Q: What does DFT (PBEsol) give for Hf₂Pd [I4/mmm] (keeping the Hf₂Cu lattice)?
A: The ρab (phonon-limited, 300 K) is 19.98 μΩ-cm, the c-axis resistivity due to electron-phonon scattering at room temperature is 20.85 μΩ-cm, the electron-phonon coupling parameter is 0.477 and the mean free path le of conduction electrons at room temperature is 7.415 nm.

Q: What does DFT (PBEsol) give for TiAl3-type TaGa₃ ((001) in-plane biaxial strain of +2.4%)?
A: The ρab (phonon-limited, 300 K) is 37.31 μΩ-cm, the c-axis resistivity due to electron-phonon scattering at room temperature is 45.03 μΩ-cm, the electron-phonon coupling parameter is 0.256 and the mean free path le of conduction electrons at room temperature is 10.64 nm.

Q: What does DFT (PBEsol) give for InP₃ [R3̄m] (remark: doubtful)?
A: The ρab (phonon-limited, 300 K) is 62.81 μΩ-cm, the c-axis resistivity due to electron-phonon scattering at room temperature is 74.97 μΩ-cm, the electron-phonon coupling parameter is 0.233 and the mean free path le of conduction electrons at room temperature is 11.14 nm.

Q: What does DFT (PBEsol) give for HfWC [P3m1] (remark: doubtful)?
A: The ρab (phonon-limited, 300 K) is 92.35 μΩ-cm, the c-axis resistivity due to electron-phonon scattering at room temperature is 85.16 μΩ-cm, the electron-phonon coupling parameter is 0.207 and the mean free path le of conduction electrons at room temperature is 5.527 nm.

Task: estimate the DFT (PBEsol) result for γ-TiAl.
Answer: ρab (phonon-limited, 300 K) 16.69 μΩ-cm, c-axis resistivity due to electron-phonon scattering at room temperature 31.26 μΩ-cm, electron-phonon coupling parameter 0.437 and mean free path le of conduction electrons at room temperature 5.102 nm
In experiments on TiAl (phase not stated), the resistivity is 48.5 μΩ cm (fused sample).

Q: What does DFT (r2SCAN) give for Al (+1.5% biaxial strain in (001), no Poisson relaxation)?
A: The ρab (phonon-limited, 300 K) is 2.377 μΩ-cm, the c-axis resistivity due to electron-phonon scattering at room temperature is 2.399 μΩ-cm, the electron-phonon coupling parameter is 0.414 and the mean free path le of conduction electrons at room temperature is 24.07 nm.
When unstrained Al (Fm-3m) is measured, the resistivity is 2.67 μΩ cm (bulk), the resistivity is 2.8 μΩ cm (bulk) and the electron–phonon coupling constant is 0.38 (by McMillan's formula).

Q: What does DFT (PBEsol) give for tetragonal ZrH₂ (external pressure of 4 GPa)?
A: The ρab (phonon-limited, 300 K) is 11.46 μΩ-cm, the c-axis resistivity due to electron-phonon scattering at room temperature is 10.94 μΩ-cm, the electron-phonon coupling parameter is 0.176 and the mean free path le of conduction electrons at room temperature is 18.36 nm.

Q: What does DFT (PBEsol) give for TaW [P4/nmm] (2 + 2 superlattice)?
A: The ρab (phonon-limited, 300 K) is 4.954 μΩ-cm, the c-axis resistivity due to electron-phonon scattering at room temperature is 5.450 μΩ-cm, the electron-phonon coupling parameter is 0.278 and the mean free path le of conduction electrons at room temperature is 14.89 nm.